r²SCAN shifted to the HSE06 gap predicts that Cu3VTe3S (space group R3m, rhombohedral) has a zero-frequency electronic refractive index of 3.18, an electronic dielectric constant of 10.1, a refractive index n (λ = 589 nm) of 4.17, a double refraction at long wavelengths of 0.168, a birefringence (λ = 589 nm) of 0.140 and a direct absorption onset at α = 1 μm⁻¹ of 1.69 eV. r²SCAN shifted to the HSE06 gap gives Na3ScTi2Se6 (space group C2/m) a zero-frequency electronic refractive index of 2.59, an electronic dielectric constant of 6.73, a refractive index n (λ = 589 nm) of 3.19, a double refraction at long wavelengths of 0.378, a birefringence (λ = 589 nm) of 1.172 and a direct absorption onset at α = 1 μm⁻¹ of 1.96 eV. r²SCAN shifted to the HSE06 gap predicts that Na2SrOsO5 (sodium strontium osmium oxide) (space group Immm, orthorhombic) has a zero-frequency electronic refractive index of 2.38, an electronic dielectric constant of 5.65, a refractive index n (λ = 589 nm) of 2.89, a double refraction at long wavelengths of 0.279, a birefringence (λ = 589 nm) of 1.412 and a direct absorption onset at α = 1 μm⁻¹ of 1.51 eV. r²SCAN+rVV10 shifted to the HSE06 gap predicts that Rb2Hg3Te2 (rubidium mercury telluride) (space group C2/m, monoclinic) has a zero-frequency electronic refractive index of 3.28, an electronic dielectric constant of 10.8, a refractive index n (λ = 589 nm) of 3.69, a double refraction at long wavelengths of 0.379, a birefringence (λ = 589 nm) of 1.161 and a direct absorption onset at α = 1 μm⁻¹ of 0.82 eV. r²SCAN+rVV10 shifted to the HSE06 gap predicts that CsMgPS4 (space group P21/m, monoclinic) has a zero-frequency electronic refractive index of 2.11, an electronic dielectric constant of 4.45, a refractive index n (λ = 589 nm) of 2.18, a double refraction at long wavelengths of 0.053, a birefringence (λ = 589 nm) of 0.065 and an Abbe coefficient of 22. r²SCAN+U shifted to the HSE06 gap gives In3VF6 (indium vanadium fluoride) (space group Pnnm, orthorhombic) a zero-frequency electronic refractive index of 2.20, an electronic dielectric constant of 4.85, a refractive index n (λ = 589 nm) of 2.56, a double refraction at long wavelengths of 0.778, a birefringence (λ = 589 nm) of 1.376 and a direct absorption onset at α = 1 μm⁻¹ of 2.57 eV. r²SCAN shifted to the HSE06 gap gives PbAc2MgO6 (lead actinium magnesium oxide) (space group P21/c, monoclinic) a zero-frequency electronic refractive index of 2.07, an electronic dielectric constant of 4.29, a refractive index n (λ = 589 nm) of 2.12, a double refraction at long wavelengths of 0.023, a birefringence (λ = 589 nm) of 0.025 and an Abbe coefficient of 26. r²SCAN+rVV10 shifted to the HSE06 gap gives K2NpS4 (potassium neptunium sulfide) (space group I4/mmm, tetragonal) a zero-frequency electronic refractive index of 2.75, an electronic dielectric constant of 7.56, a refractive index n (λ = 589 nm) of 2.06, a double refraction at long wavelengths of 0.266, a birefringence (λ = 589 nm) of 0.913 and a direct absorption onset at α = 1 μm⁻¹ of 1.31 eV. r²SCAN shifted to the HSE06 gap+SOC gives Rb2CaPbF6 (rubidium calcium lead fluoride) (space group Fm-3m, cubic) a zero-frequency electronic refractive index of 1.54, an electronic dielectric constant of 2.37, a refractive index n (λ = 589 nm) of 1.56, an Abbe coefficient of 42, a direct absorption onset at α = 1 μm⁻¹ of 5.73 eV and a computed excess of the optical onset over the energy gap of 0.00 eV. r²SCAN+rVV10 shifted to the HSE06 gap gives K4V2S7 (potassium vanadium sulfide) (space group C2/m, monoclinic) a zero-frequency electronic refractive index of 2.38, an electronic dielectric constant of 5.68, a refractive index n (λ = 589 nm) of 3.34, a double refraction at long wavelengths of 0.156, a birefringence (λ = 589 nm) of 1.420 and a direct absorption onset at α = 1 μm⁻¹ of 1.85 eV. r²SCAN+rVV10 shifted to the HSE06 gap gives NaBiSe2 (space group R-3m) a zero-frequency electronic refractive index of 3.17, an electronic dielectric constant of 10.0, a refractive index n (λ = 589 nm) of 3.82, a double refraction at long wavelengths of 0.263, a birefringence (λ = 589 nm) of 0.537 and a direct absorption onset at α = 1 μm⁻¹ of 2.15 eV. r²SCAN+rVV10 shifted to the HSE06 gap predicts that C6H18N4O7S2 (space group P-1, triclinic) has a zero-frequency electronic refractive index of 1.62, an electronic dielectric constant of 2.63, a refractive index n (λ = 589 nm) of 1.64, a double refraction at long wavelengths of 0.063, a birefringence (λ = 589 nm) of 0.067 and an Abbe coefficient of 60. r²SCAN+rVV10 shifted to the HSE06 gap predicts that CsRbBe2Br6 (cesium rubidium beryllium bromide) (space group C2/c, monoclinic) has a zero-frequency electronic refractive index of 1.63, an electronic dielectric constant of 2.65, a refractive index n (λ = 589 nm) of 1.65, a double refraction at long wavelengths of 0.072, a birefringence (λ = 589 nm) of 0.078 and an Abbe coefficient of 40. r²SCAN shifted to the HSE06 gap predicts that Sc3BS6 (space group Cmc21, orthorhombic) has a zero-frequency electronic refractive index of 2.67, an electronic dielectric constant of 7.15, a refractive index n (λ = 589 nm) of 2.90, a double refraction at long wavelengths of 0.075, a birefringence (λ = 589 nm) of 0.107 and a direct absorption onset at α = 1 μm⁻¹ of 2.64 eV. r²SCAN shifted to the HSE06 gap predicts that Ba2Nb2TeO10 (space group Pbca) has a zero-frequency electronic refractive index of 1.96, an electronic dielectric constant of 3.82, a refractive index n (λ = 589 nm) of 1.99, a double refraction at long wavelengths of 0.047, a birefringence (λ = 589 nm) of 0.050 and an Abbe coefficient of 35. r²SCAN+U shifted to the HSE06 gap predicts that Li3MnCl6 (space group P21/c) has a zero-frequency electronic refractive index of 1.88, an electronic dielectric constant of 3.53, a refractive index n (λ = 589 nm) of 2.03, a double refraction at long wavelengths of 0.244, a birefringence (λ = 589 nm) of 0.392 and a direct absorption onset at α = 1 μm⁻¹ of 2.60 eV.